InAuNi₂ (P4/mmm, no. 123) by DFT (PBEsol) -> volume of the conventional unit cell (4 atoms) 56.59 Å³
TiTaC (R3m) by DFT (PBEsol) -> volume of the unit cell (hexagonal axes, 9 atoms) 119.5 Å³
CsLu2Cu3Se5 (Cmcm) by r2SCAN meta-GGA -> unit cell volume 1015 Å³, number of formula units Z 4
HfTi3O8 (C2/m) by DFT (PBEsol) -> volume of the unit cell 261.8 Å³, number of formula units Z 2
Na3Mn2SbO6 (C2/m) by r2SCAN meta-GGA -> cell volume 280.1 Å³, number of atoms in the cell 24, volume per atom 11.67 Å³
SnMo₂P (Pmn2₁, no. 31) by DFT (PBEsol) -> unit cell volume (8 atoms) 132.5 Å³, volume per atom 16.56 Å³
ordered CuGa₀.₅Al₁.₅ (P4̄m2, no. 115) by r2SCAN meta-GGA -> unit cell volume 94.02 Å³, number of atoms in the cell 6
ZnCu₃TlS₃ (Pmm2, no. 25) by r2SCAN meta-GGA -> unit-cell volume (Z = 1) 146.2 Å³, volume per atom 18.28 Å³
Zr4PtSi (P4/mcc) by r2SCAN meta-GGA -> conventional cell volume (12 atoms) 239.0 Å³
InZnZr₄C₂ (Amm2, no. 38) by r2SCAN meta-GGA -> conventional cell volume 284.4 Å³, number of atoms in the cell 16, volume per atom 17.77 Å³
In2GaP3 (P3m1) by DFT (PBEsol) -> unit-cell volume 141.7 Å³, number of formula units Z 1
Mn₂Cl₂BrI (R3m, no. 160) by rev-vdW-DF2 -> volume of the unit cell (hexagonal axes) 467.3 Å³, number of formula units Z 3, volume per atom 25.96 Å³
CoCa₈ (Fm3̄m, no. 225) by HISS -> unit-cell volume (36 atoms) 1426 Å³
ZnRhSr₂ (Amm2, no. 38) by r2SCAN meta-GGA -> unit cell volume (Z = 2) 226.6 Å³
ZrSe (P4/nmm, no. 129) by r2SCAN meta-GGA -> unit-cell volume 83.53 Å³, number of formula units Z 2, volume per atom 20.88 Å³
In₂Y₄O (I4/mmm, no. 139) by r2SCAN meta-GGA -> unit cell volume 352.8 Å³, number of atoms in the cell 14
BaSbAsP (C2) by DFT (PBEsol) -> cell volume V 440.7 Å³, number of formula units Z 4
B2 AlCo by DFT-LDA -> unit cell volume (Z = 1) 21.94 Å³, volume per atom 10.97 Å³
NiHf₅ (P2/m, no. 10) by DFT (PBEsol) -> unit cell volume 117.0 Å³, number of formula units Z 1
BaPb4SnS6 (C2/m) by WC -> conventional cell volume (Z = 2) 643.7 Å³
SrN (C2/m) by r2SCAN meta-GGA -> volume of the conventional unit cell 344.3 Å³, number of formula units Z 8
Ba₄PoTe₃ (Pm3̄m, no. 221) by r2SCAN meta-GGA -> conventional cell volume (Z = 1) 357.7 Å³
W3N2 (R-3c) by DFT (PBEsol) -> cell volume (hexagonal axes, Z = 6) 337.8 Å³, volume per atom 11.26 Å³
HgCd₅S₃Se₃ (P3m1, no. 156) by Stillinger-Weber (force field) -> unit-cell volume 315.5 Å³, number of atoms in the cell 12, volume per atom 26.30 Å³
ZnScRbBr₄Cl₂ (C2, no. 5) by HSE06 hybrid DFT -> volume of the unit cell 599.9 Å³, number of formula units Z 2
CdZn₃Te₂Se₂ (Fmm2, no. 42) by PET-MAD-S 1.6 (machine-learned potential) -> unit cell volume 865.3 Å³, number of formula units Z 4, volume per atom 27.04 Å³
Ag₇Ir (Fm3̄m, no. 225) by DFT (PBEsol) -> unit-cell volume (Z = 4) 518.2 Å³
SnGeSb₂TeSe₄ (Cm, no. 8) by DFT (PBE) -> volume of the conventional unit cell (18 atoms) 532.4 Å³
CuSrSF (P4/nmm, no. 129) by DFT (PBEsol) -> unit cell volume (8 atoms) 129.9 Å³
CoO2H (Pbcn) by r²SCAN+rVV10 -> unit-cell volume 107.5 Å³, number of atoms in the cell 16, volume per atom 6.720 Å³
CsCuF6 (R-3m) by HSE06 hybrid DFT -> volume of the conventional unit cell (hexagonal axes, 24 atoms) 450.7 Å³
Y4Ag4SeS3Te4 (Pm) by HSE06 hybrid DFT -> cell volume V 417.9 Å³, number of formula units Z 1